formula  symmetry  system  functional  remark  result
IrPdCuAl  F-43m  -  GAM  -  bulk elastic modulus 174 GPa
La$_{2}$Cu$_{2}$SnSi  P$\bar{6}$m2  -  DFT (r2SCAN)  -  main component V$_{zz}$ of the EFG tensor at La -2.19 ×10²¹ V/m²; La-site field-gradient asymmetry parameter 0.00; magnitude of the La quadrupole coupling constant 10.9 MHz; highest-frequency La NQR line 2.33 MHz; main component V$_{zz}$ of the EFG tensor at Sn -0.91 ×10²¹ V/m²; Sn-site field-gradient asymmetry parameter 0.00
Ag$_{2}$CuAuGa$_{8}$  I4/mmm  -  r2SCAN+rVV10  -  cell volume per atom 18.0 Å^3/atom
ordered Ta$_{1.5}$Nb$_{0.5}$Ni  Fmm2  -  DFT (r2SCAN)  -  cell volume per atom 15.5 Å^3/atom
In$_{2}$Al$_{4}$As$_{3}$Bi$_{3}$  P3m1  lattice parameters set to In$_{2}$Al$_{4}$As$_{3}$Sb$_{3}$ values  DFT (r2SCAN)  -  shear modulus (VRH average) 27.09 GPa; Young's modulus (Voigt–Reuss–Hill average) 71.02 GPa; single-crystal elastic constant C11 102.5 GPa; single-crystal elastic constant C12 44.61 GPa; single-crystal elastic constant C13 37.92 GPa; single-crystal elastic constant C33 117.6 GPa
FeNi$_{4}$Cu$_{2}$  C2/m  -  PBEsol+DMFT  -  largest lasting magnetic moment of any d shell in the paramagnetic regime 2.399 μ_B; maximum short-time (τ = 0) d-shell moment 2.662 μ_B
BaZnSi  P6$_{3}$/mmc  -  DFT (r2SCAN)  -  electrical resistivity of a square nanowire 8 nm wide at 300 K (r2SCAN, with any SOC correction) 87.0 uOhm cm; Drude relaxation time at 300 K (r2SCAN, with any spin-orbit correction) 18.5 fs; ρ$_{ph}$(77 K) from Ziman's formula (r2SCAN, with any SOC correction) 9.40 uOhm cm; unscreened plasma frequency (r2SCAN, spin-orbit corrected where applicable) 2.10 eV; r2SCAN phonon-limited temperature coefficient of resistivity α at 300 K with any correction for spin-orbit coupling 0.365 % per K; resistivity anisotropy ρ$_{max}$/ρ$_{min}$ 2.93
Cs2Ba2BiSb  P-4m2  -  hybrid DFT (HSE06)  -  lowest zone-center optical phonon frequency (negative if imaginary) 19.12 cm-1
(001) Hf$_{4}$TiN$_{4}$ surface  I4/m  film thickness 4.5 Å  DFT (r2SCAN)  -  near-Fermi-level density of states (DOS, window half-width ≈ 0.2 eV) 0.387 states/eV per atom
MgIn$_{2}$Se$_{2}$Te$_{2}$  C2  (001)-plane biaxial strain: -2.4%  DFT (LDA)  -  conduction-band effective mass 0.12 m₀
a-Hf$_{0.56}$Zr$_{0.2}$La$_{0.19}$Y$_{0.05}$O$_{1.88}$  -  -  r2SCAN+rVV10  a learned potential made the glass  glass-limit thermal conductivity at 300 K from Cahill's formula 0.88 W/mK; high-temperature limit of the Cahill-Pohl minimum thermal conductivity 0.97 W/mK; longitudinal sound velocity 4.83 km/s; transverse elastic wave velocity 2.45 km/s
Dy$_{3}$NS$_{3}$  Pnma  -  DFT (r2SCAN)  -  cell volume per atom 20.9 Å^3/atom
(20$\bar{1}$) PbFe$_{2}$(AsO$_{4}$)$_{2}$(OH)$_{2}$ surface  C2/m  terminated by half a plane of PbFe$_{2}$ over 2 O, from the bulk band edges  hybrid DFT (HSE06)  -  VBM depth below vacuum 7.97 eV
Y$_{3}$Si$_{2}$  P4/mbm  -  DFT (r2SCAN)  -  formation enthalpy -0.78 eV/atom
FeTaO4  P2/c  -  r2SCAN+U and HSE06  -  frequency of the strongest IR mode 452 cm-1; IR intensity of the most intense mode 1561 km/mol; total IR intensity 8401 km/mol; highest polar LO phonon frequency 828 cm-1
LiMnVF$_{6}$  P4$_{2}$nm  temperature: 300 K  r2SCAN+U  -  size of cubic forces relative to harmonic forces in per cent for classical thermal motion 21; percentage contribution of four-phonon processes to the scattering of heat-carrying phonons 11; 100 × κ$_{C}$/(κ$_{P}$ + κ$_{C}$) 27
SrGe$_{5}$(P$_{2}$Se$_{6}$)$_{3}$  Pc  -  r2SCAN+rVV10  -  calculated density 4.45 g/cm3; decomposition energy ΔE$_{d}$ (compound minus competing phases) 45 meV per atom; cohesion energy 3.40 eV/atom
(101) SrZnSbF surface  P4/nmm  terminated by Sr over ZnF  DFT (r2SCAN)  -  computed band gap at the surface 0.02 eV
PtSSe  C2/m  (100)-plane biaxial strain: +1.2%  r2SCAN+D3(BJ)  -  cell volume per atom 21.5 Å^3/atom
MoIn$_{4}$  Im$\bar{3}$m  -  DFT (r2SCAN)  -  imaginary part of the interband dielectric function at 0.5 eV 16; imaginary part of the interband dielectric function at 0.75 eV 13; imaginary part of the interband dielectric function at 1 eV 12; imaginary part of the interband dielectric function at 1.25 eV 11; imaginary part of the interband dielectric function at 1.5 eV 12; imaginary part of the interband dielectric function at 2 eV 18
Fr$_{2}$AuAs  Cmcm  -  r2SCAN+rVV10  -  Au 5d electron count per atom (filled states) 9.7; centre of gravity of the occupied Au 5d states with respect to the top of the valence band -3.99 eV; As 4s electron count per atom (filled states) 1.8; centre of gravity of the occupied As 4s states with respect to the top of the valence band -10.19 eV; As 4p electron count per atom (filled states) 4.4; centre of gravity of the occupied As 4p states with respect to the top of the valence band -1.78 eV
ordered In$_{0.2}$Ga$_{0.8}$P  R3m  +1% uniaxial deformation along [0001]  DFT (r2SCAN)  -  strain energy E$_{s}$ 1.053 meV per atom; σ$_{uniaxial}$ (tensile > 0) 1.581 GPa
Ba$_{2}$Cu$_{2}$In  Immm  lattice parameters set to Ba$_{2}$Ag$_{2}$In values  HSEsol  -  computed band gap 0.00 eV
Ti$_{2}$V$_{3}$Cr  R$\bar{3}$m  -  r2SCAN with spin–orbit coupling  -  spin magnetization 0.27 T